DFT results

Q: What does r2SCAN give for HfZr2NiAu2Al3 in Amm2?
A: The unscreened plasma energy of the conduction electrons is 2.36 eV, the minimum unscreened plasma energy over polarizations is 1.55 eV, the first (lowest) plasmon energy is 15.80 eV, the solar energy absorption of an opaque layer is 44 %, the T_vis of a 10 nm film is 22 % and the spectral extent of optical hyperbolicity is 0.00 eV.

Task: estimate the MACE-MPA-0 (machine-learned potential) result for Cu2RhCo4Ni in P4/mmm.
Answer: E_f 0.1 eV per atom

Q: What does r2SCAN give for Ru substituting for Co in Rh4CoAl5 in P4/mmm (1 in 4)?
A: The density of states N(E) averaged over approximately E_F ± 0.4 eV is 0.227 states/eV per atom and the spin polarization near E_F is 11.28 %.

Task: estimate the r2SCAN result for RhNi2Mg8 in C2/m, #12.
Answer: spectral extent of optical hyperbolicity 0.00 eV and interband ε_2 averaged over 800–2500 nm 40

Task: estimate the r2SCAN result for the (001) surface plane of Sn4O7F in Imm2, #44.
Answer: surface formation energy 0.6 J m-2

Q: What does DD-r2SCANH with spin-orbit coupling give for MoCaN3 in C2/m, #12?
A: The theoretical bandgap is 1.8 eV.

Task: estimate the r2SCAN+U result for MoV3O6 in Ia-3, #206 (remark: the magnetic order is undecided).
Answer: net magnetization 0.1 Bohr magnetons per atom

Task: estimate the r2SCAN+rVV10 result for amorphous 54HfO2·46TiO2 (remark: a learned potential made the glass; this method failed its lab check; its conductivities tend to be low).
Answer: AF thermal conductivity at 100 K 0.413 W/m·K, AF thermal conductivity at 150 K 0.594 W/m·K, AF thermal conductivity at 200 K 0.734 W/m·K, AF thermal conductivity at 250 K 0.837 W/m·K, AF thermal conductivity at 400 K 1.01 W/m·K and AF thermal conductivity at 500 K 1.06 W/m·K

Q: What does HSE06 + SOC give for Au3SnP7 in P21/m?
A: The σ/τ (undoped, best-conducting axis, 300 K) is 0.00040 ×10¹⁸ per Ω m s, the σ/τ (undoped, best-conducting axis, 600 K) is 0.099 ×10¹⁸ per Ω m s, the σ/τ (undoped, best-conducting axis, 900 K) is 0.77 ×10¹⁸ per Ω m s, the relaxation-time-normalized conductivity at 300 K (undoped, second-highest principal value) is 0.00039 ×10¹⁸ per Ω m s, the relaxation-time-normalized conductivity at 600 K (undoped, second-highest principal value) is 0.094 ×10¹⁸ per Ω m s and the relaxation-time-normalized conductivity at 900 K (undoped, second-highest principal value) is 0.70 ×10¹⁸ per Ω m s.

Task: estimate the r2SCAN result for WMgSe4 in P2/c, #13 (remark: doubtful: it includes the strain energy of another functional's geometry).
Answer: E_f -0.5 eV per atom

Q: What does r2SCAN+rVV10 give for cubic ScSb(100) covered by hexagonal NiAs(10-10)?
A: The work of separation (WoS) is 0.909 J m-2, the closest atomic contact across the interface is 2.67 angstrom and the contact potential difference is 0.791 eV.

Q: What does r2SCAN + SOC give for RhCoZr2 in Pmn2_1, #31?
A: The m_orb(Co) for M ∥ b is 0.039 μ_B, the m_orb(Rh) for M ∥ b is 0.000 μ_B and the orbital magnetic moment of rhodium with spins along c is 0.003 μ_B.

Q: What does r2SCAN give for ordered Hf0.5Ti0.5N in P4/mmm, #123 (600 K) (remark: metallic, and in good metals electrons carry most of the heat; by r2SCAN, their part is 31 W/(m K) at 300 K; the lattice part leaves out scattering by electrons, so may be too high)?
A: The a-axis lattice thermal conductivity is 16 W/m·K, the lattice contribution to the b-axis thermal conductivity is 16 W/m·K and the LTC along the c-axis is 9.8 W/m·K.

Task: estimate the r2SCAN result for GaCuSe2 in P-4m2, #115.
Answer: modulus of rigidity 32 GPa and Young's modulus E 83 GPa

Task: estimate the r2SCAN result for Sn4NiFe in P4/mcc, #124.
Answer: occupation n_5p per Sn atom 2.6 and tin 5p band centre (filled states only, Fermi level at zero) -3.94 eV

Task: estimate the r2SCAN+rVV10 result for CuSb3 in R-3m, #166.
Answer: net magnetization 0.0 Bohr magnetons per atom